When LaI$_{2}$Cl (space group Cmcm) (compare: mixture) is calculated with PBEsol against the same mixture, the energy in PBEsol above the mixture of its competing phases is 10 meV per atom.